Simulation summary

r2SCAN with HSE06 band edges predicts that the oxygen vacancy in cubic antiperovskite Ca3SnO (in the growth that favours it most) (remark: further charges may be stable) has a defect formation energy ΔH_D,q (q = +1, E_F = E_V) of 0.39 eV and a defect formation energy ΔH_D,q (q = 0, E_F = E_V) of 0.38 eV.

HISS+SOC gives the (100) Nb4N5 surface [I4/m, no. 87] (13.7 Å film) a N(E) within ~0.2 eV of E_F of 0.213 states/eV per atom.

r2SCAN gives BaSc2Si3O10 [P21/m, no. 11] a 11 component of the elastic stiffness tensor in Voigt notation of 209 GPa, a 12 component of the elastic stiffness tensor in Voigt notation of 77.2 GPa, a 13 component of the elastic stiffness tensor in Voigt notation of 87.0 GPa, a 22 component of the elastic stiffness tensor in Voigt notation of 173 GPa, a 23 component of the elastic stiffness tensor in Voigt notation of 68.4 GPa and a 33 component of the elastic stiffness tensor in Voigt notation of 233 GPa.

r2SCAN predicts that Ag3NbS2Se2 [Cmm2, no. 35] has a direction-averaged hole mass m_h (harmonic mean) of 0.709 m_e, a G_Hill of 11.11 GPa, a polycrystalline Young's modulus (Hill) of 28.81 GPa, a Hill-averaged Poisson ratio of 0.297 and a speed of sound (longitudinal, polycrystalline) of 2.879 km s⁻¹.

HSE06 gives VO [Pmmn] a calculated minimum direct band gap of 3.63 eV.

r2SCAN+rVV10 predicts that WSe6AtCl6 [P-1, no. 2] has an atomic volume of 27.8 Å3/atom.

r2SCAN gives BiPdSe [F-43m, no. 216] a NN Bi–Pd separation of 2.84 Å and a NN Pd–Se separation of 2.84 Å.

r2SCAN predicts that Sc4CuGaO [Cmcm, no. 63] has a ΔE_f of -1.17 eV/atom.

r2SCAN predicts that WCr5 [Cmmm, no. 65] has a D_calc of 10.14 g cm⁻³, a mean nearest-neighbour (NN) spacing of 2.445 Å, an a of 4.109 Å, a unit-cell edge length b of 12.21 Å, a unit-cell edge length c of 2.898 Å and an average distance from W to its 8 nearest neighbors of 2.538 Å.

r2SCAN + spin-orbit coupling predicts that conduction electrons in As2TeSe2 [R3m, no. 160] (remark: The undoped crystal's own electrons and holes change the coefficient by 10 μV/K or more up to 10¹⁸ per cm³ at 600 K and up to 10¹⁹ at 900 K, and the second set's often at heavier doping and lower temperature too. Those values hang on the gap, and on giving electrons and holes the same relaxation time. r2SCAN usually makes a gap too narrow. HSE06 gives these bands a gap of 0.69 eV) has a thermoelectric power (TEP) at 900 K with doping of 1e+18 per cubic centimetre of -115 μV/K, a thermoelectric power (TEP) at 900 K with doping of 1e+19 per cubic centimetre of -300 μV/K, a thermoelectric power (TEP) at 900 K with doping of 1e+20 per cubic centimetre of -241 μV/K and a thermoelectric power (TEP) at 900 K with doping of 1e+21 per cubic centimetre of -122 μV/K.

r2SCAN gives the (100) ordered Hg0.75Zn0.25Te surface [I-42m, no. 121] (12.8 Å film) a conduction band minimum below the vacuum level of 4.11 eV.

r2SCAN gives RhPd6Cu [P4/mmm] an interband ε_2 at 0.5 eV of 121, an interband ε_2 at 0.75 eV of 97, an interband ε_2 at 1 eV of 68, an interband ε_2 at 1.25 eV of 43, an interband ε_2 at 1.5 eV of 33 and an interband ε_2 at 2 eV of 21.

r2SCAN+rVV10 gives C7H10F6O4 [C2/c, no. 15] a per-atom electron population of the occupied F(2p) states of 5.3 and an occupied F 2p band centre relative to the VBM of -5.20 eV.

r2SCAN predicts that Sc4CoAl3 [P4/mmm, no. 123] has a reflectance at 450 nm of 52 %, a reflectance at 550 nm of 55 %, a reflectance at 633 nm of 53 % and a reflectance at 650 nm of 54 %.

r2SCAN predicts that LaYRhPd [Amm2, no. 38] has an atomic volume of 23.0 Å3/atom.

r2SCAN+rVV10 gives the (110) surface of anti-Ruddlesden-Popper Ca4Sb2O [I4/mmm] (ending in half a plane of Ca over Ca2Sb2O) a Ca surface-atom displacement along the outward normal, referenced to the slab center of -0.26 Å.

r2SCAN+rVV10 gives C20H14BrClN2O2 [P-1, no. 2] an energy separation between the two highest valence bands of 0.01 eV.

r2SCAN + spin-orbit coupling gives free holes in Tl2PtCl6 [Fm-3m, no. 225] a thermoelectric power (TEP) at 900 K with doping of 1e+18 per cubic centimetre of 816 μV/K, a thermoelectric power (TEP) at 900 K with doping of 1e+19 per cubic centimetre of 620 μV/K, a thermoelectric power (TEP) at 900 K with doping of 1e+20 per cubic centimetre of 422 μV/K and a thermoelectric power (TEP) at 900 K with doping of 1e+21 per cubic centimetre of 220 μV/K.

vdW-DF-C09 predicts that Lu2TiO5 [Cmcm, no. 63] has a calculated lowest direct band-gap energy E_dir of 3.088 eV.

r2SCAN gives La7Ir5 [C2/m, no. 12] an interband ε_2 at 0.5 eV of 54, an interband ε_2 at 0.75 eV of 36, an interband ε_2 at 1 eV of 26, an interband ε_2 at 1.25 eV of 20, an interband ε_2 at 1.5 eV of 14 and an interband ε_2 at 2 eV of 20.

r2SCAN predicts that BaNiN [P4/mmm, no. 123] has an unscreened intraband plasma energy of 4.24 eV, a lowest bare plasma energy over all polarisations of 2.27 eV, a first (lowest) plasmon energy of 9.04 eV, a negative of the ratio of the real to the imaginary part of the permittivity at 633 nm of 0.15 and a solar absorptance at zero transmittance of 58 %.

r2SCAN+rVV10 gives amorphous Zr57Ti22Bi21 oxide (remark: a learned potential made the glass) a material density of 6.090 g cm⁻³, a modulus of elasticity in tension of 117.926 GPa, a ⟨CN_cation⟩ of 6.181, an average bond distance of 2.132 Å and a per-atom formation energy of -3.167 eV/atom.

r2SCAN+rVV10 shifted to the HSE06 gap predicts that K2ScPuTe4 [P2/m] has a calculated onset–gap separation (E_onset − E_gap) of 0.24 eV, a photon energy at which the direct absorption coefficient reaches 10 μm⁻¹ of 2.58 eV, an α at 589 nm (direct transitions only) of 1.3 per μm and an ideal solar cell efficiency for a 0.5 μm thick absorber with direct absorption only of 20.8 %.

r2SCAN+SOC predicts that ordered ZnS0.8Te0.2 [R3m, no. 160] has a m_e* of 0.18 m_e.

PBEsol gives Ta2NbGa2 [P4/mbm, no. 127] a N(E) within ~0.2 eV of E_F of 0.340 states/eV per atom, a G_Hill of 114.4 GPa, a polycrystalline Young's modulus (Hill) of 287.0 GPa, a C11 of 331.8 GPa, a C12 of 126.8 GPa and a C13 of 135.2 GPa.

r2SCAN shifted to the HSE06 gap gives Na4Pu3AsS8 [R-3m, no. 166] a calculated onset–gap separation (E_onset − E_gap) of 0.19 eV, a photon energy at which the direct absorption coefficient reaches 10 μm⁻¹ of 2.88 eV, an α at 589 nm (direct transitions only) of 0.00 per μm and an ideal solar cell efficiency for a 0.5 μm thick absorber with direct absorption only of 15.2 %.

HSE06 + spin-orbit coupling predicts that electrons in RbAuBr4 [P21/c] has a thermoelectric power (TEP) at 900 K with doping of 1e+18 per cubic centimetre of -765 μV/K, a thermoelectric power (TEP) at 900 K with doping of 1e+19 per cubic centimetre of -566 μV/K, a thermoelectric power (TEP) at 900 K with doping of 1e+20 per cubic centimetre of -367 μV/K and a thermoelectric power (TEP) at 900 K with doping of 1e+21 per cubic centimetre of -164 μV/K.

r2SCAN gives Ni7GeSi2 [I4/mmm, no. 139] an interband ε_2 at 3 eV of 8.7 and an interband ε_2 at 5 eV of 7.7.

r2SCAN+rVV10 gives a-Al–Zr–Hf–O–N (32.1 at.% Al, 6.1 at.% Zr, 5.2 at.% Hf, 28.3 at.% O and 28.3 at.% N) (remark: a learned potential made the glass) a material density of 4.547 g cm⁻³, a modulus of elasticity in tension of 178.563 GPa, a ⟨CN_cation⟩ of 4.591, an average bond distance of 1.949 Å and a per-atom formation energy of -2.329 eV/atom.

r2SCAN shifted to the HSE06 gap gives LiZn4P3 [R-3m] a calculated onset–gap separation (E_onset − E_gap) of 1.07 eV, a photon energy at which the direct absorption coefficient reaches 10 μm⁻¹ of 2.47 eV, an α at 589 nm (direct transitions only) of 0.41 per μm and an ideal solar cell efficiency for a 0.5 μm thick absorber with direct absorption only of 9.7 %.

r2SCAN+U predicts that PaZrMoO6 [P-31c] has a m_e* (∥ ab) of 11 m_e and a conduction-band effective mass along c of 19 m_e.

r2SCAN+rVV10 gives NaPbSI [R3m] a ΔE_f of -1.02 eV/atom.